{"compound": "TlFeO2", "space_group": "I-42d, No. 122", "method": "hybrid DFT (HSE06)", "volume of the unit cell [Å³]": 267.7, "number of formula units Z": 4, "volume per atom [Å³]": 16.73}
{"compound": "AgAsSe2", "space_group": "R-3m, No. 166", "method": "r2SCAN+rVV10", "volume of the unit cell (hexagonal axes) [Å³]": 253.2, "number of formula units Z": 3}
{"compound": "Be4Br6ICl", "space_group": "P1, No. 1", "method": "rVV10", "volume of the unit cell [Å³]": 324.2, "number of atoms in the cell": 12}
{"compound": "TaNbO5", "space_group": "Cm, No. 8", "method": "DFT (r2SCAN)", "remark": "doubtful: it relaxed to a cell whose proportions differ from the given one's by over 8%", "volume of the unit cell (14 atoms) [Å³]": 242.0}
{"compound": "Zn2SnSiAsP3", "space_group": "P1, No. 1", "method": "DFT-PBEsol", "volume of the unit cell [Å³]": 168.5, "number of atoms in the cell": 8, "volume per atom [Å³]": 21.06}
{"compound": "Cs2TlScCl6", "space_group": "P4/mmm, No. 123", "method": "DFT (r2SCAN)", "volume of the unit cell (10 atoms) [Å³]": 336.4}
{"compound": "Ti4In2C", "space_group": "I41/amd, No. 141", "method": "DFT-PBEsol", "volume of the unit cell (Z = 4) [Å³]": 445.0}
{"compound": "phosphorus oxynitride", "space_group": "I-43m, No. 217", "method": "DFT (r2SCAN)", "volume of the unit cell [Å³]": 2631, "number of atoms in the cell": 144}
{"compound": "zirconium diselenide", "space_group": "Fm-3m, No. 225", "method": "DFT-PBEsol", "volume of the unit cell [Å³]": 275.6, "number of atoms in the cell": 12, "volume per atom [Å³]": 22.97}
{"compound": "Mn2Fe3Al3", "space_group": "Immm", "method": "DFT (r2SCAN)", "volume of the unit cell [Å³]": 210.1, "number of atoms in the cell": 16}
{"compound": "MgCd5S3Se3", "space_group": "P3m1, No. 156", "method": "SevenNet-0 (machine-learned potential)", "volume of the unit cell (Z = 1) [Å³]": 330.6, "volume per atom [Å³]": 27.55}
{"compound": "sodium trihydrogen selenite", "space_group": "P21/c, No. 14", "method": "revPBE+D3", "volume of the unit cell (Z = 2) [Å³]": 285.8, "volume per atom [Å³]": 11.91}
{"compound": "MgLuNO", "space_group": "P4/mmm, No. 123", "method": "MACE-MPA-0 (machine-learned potential)", "volume of the unit cell [Å³]": 47.31, "number of formula units Z": 1}
{"compound": "In4AlP4Sb", "space_group": "Imm2, No. 44", "method": "DFT-PBEsol", "volume of the unit cell [Å³]": 517.8, "number of formula units Z": 2}
{"compound": "HfTiZn17", "space_group": "R3m, No. 160", "method": "DFT (r2SCAN)", "volume of the unit cell (hexagonal axes) [Å³]": 827.6, "number of formula units Z": 3, "volume per atom [Å³]": 14.52}
{"compound": "CdAlIrS4", "space_group": "Imma", "method": "DFT-PBE", "volume of the unit cell [Å³]": 547.7, "number of formula units Z": 4, "volume per atom [Å³]": 19.56}
{"compound": "Nb2AlSb3", "space_group": "P-4m2, No. 115", "method": "rSCAN", "volume of the unit cell [Å³]": 122.6, "number of atoms in the cell": 6, "volume per atom [Å³]": 20.44}
{"compound": "CoO2", "space_group": "Pna21", "method": "r2SCAN+U", "volume of the unit cell [Å³]": 222.8, "number of atoms in the cell": 12}
{"compound": "Hg2Zn5S6Se", "space_group": "R3m, No. 160", "method": "SevenNet-l3i5 (machine-learned potential)", "volume of the unit cell (hexagonal axes) [Å³]": 944.5, "number of atoms in the cell": 42, "volume per atom [Å³]": 22.49}
{"compound": "FeNi3Pt12", "space_group": "P4/mmm, No. 123", "method": "DFT (r2SCAN)", "volume of the unit cell (Z = 1) [Å³]": 230.1, "volume per atom [Å³]": 14.38}
{"compound": "YScBiTe", "space_group": "R3m, No. 160", "method": "r2SCAN+rVV10", "volume of the unit cell (hexagonal axes, 12 atoms) [Å³]": 339.5, "volume per atom [Å³]": 28.29}
{"compound": "Ta3W2C5", "space_group": "Immm, No. 71", "method": "DFT-PBE", "volume of the unit cell [Å³]": 218.1, "number of atoms in the cell": 20}
{"compound": "rhombohedral bismuth", "method": "PET-MAD-S 1.6 (machine-learned potential)", "volume of the unit cell (hexagonal axes) [Å³]": 220.8, "number of atoms in the cell": 6}
{"compound": "Cs3YTh2Se6", "space_group": "C2/m", "method": "r2SCAN+rVV10", "volume of the unit cell (24 atoms) [Å³]": 786.5}
{"compound": "La3Pt2NiZnSn2", "space_group": "Amm2, No. 38", "method": "DFT-PBEsol", "volume of the unit cell (18 atoms) [Å³]": 393.3, "volume per atom [Å³]": 21.85}
{"compound": "Nb4MoGe3", "space_group": "I4/mcm", "method": "DFT-PBEsol", "volume of the unit cell (32 atoms) [Å³]": 511.3, "volume per atom [Å³]": 15.98}
{"compound": "Ni2FeMo", "space_group": "P4/mmm, No. 123", "method": "DFT-PBE", "volume of the unit cell [Å³]": 49.25, "number of formula units Z": 1, "volume per atom [Å³]": 12.31}
{"compound": "YZrZnCd", "space_group": "I4/mmm, No. 139", "method": "MS-PBEl", "volume of the unit cell (16 atoms) [Å³]": 355.2}
{"compound": "GaMo3O6", "space_group": "C2/m, No. 12", "method": "DFT (r2SCAN)", "volume of the unit cell [Å³]": 473.6, "number of formula units Z": 4}
{"compound": "BaSrPt2Sn6", "space_group": "Amm2, No. 38", "method": "DFT (r2SCAN)", "volume of the unit cell [Å³]": 534.7, "number of formula units Z": 2}
{"compound": "LiMgBN2", "space_group": "I-4m2", "method": "DFT (LDA)", "volume of the unit cell [Å³]": 122.4, "number of atoms in the cell": 10, "volume per atom [Å³]": 12.24}
{"compound": "Ga4As3P", "space_group": "P-43m, No. 215", "method": "PBE+D3(BJ)", "volume of the unit cell [Å³]": 179.2, "number of formula units Z": 1, "volume per atom [Å³]": 22.40}